At the r2SCAN level, orthorhombic V-Co-Ni compound VCo₂Ni₅ (Fmm2) shows a quadrupole coupling size (Co) of 12.4 MHz and a highest NQR line (Co) of 2.38 MHz.
According to r2SCAN, trigonal Zr₆CN (P3̄1c) has a resistivity times mean free path along worst axis of 21.7 ×10⁻¹⁶ Ω m².
According to r2SCAN+rVV10, trigonal Mg₂Ga₂Se₄S (P3̄m1) has a distance to the next valence band of 0.00 eV.
At the r2SCAN level, orthorhombic Ca-Y-Rh-Zn compound CaYRh₂Zn (Imm2) shows an elastic constant (C11) of 151 GPa, an elastic constant (C12) of 100 GPa, an elastic constant (C13) of 64.2 GPa, an elastic constant (C22) of 164 GPa, an elastic constant (C23) of 49.6 GPa and an elastic constant (C33) of 141 GPa.
According to r2SCAN+SOC, ScZrCoNi (F-43m) has an orbital moments (spins along c, Zr) of -0.003 μB and an orbital moments (spins along c, Co) of 0.047 μB.
At the r2SCAN+U level, trigonal barium iron rhodium oxide (BaFeRhO₆) (P312) shows a hole mass (in the ab plane) of 13 m_e.
At the r2SCAN level, monoclinic In₂Ga₂AsP₃ (C2) shows a bulk modulus of 74 GPa.
At the r2SCAN level, tetragonal barium indium germanide (BaIn₄Ge₂) (P4₂/mnm) shows a states at the Fermi level of 0.37 per eV per atom.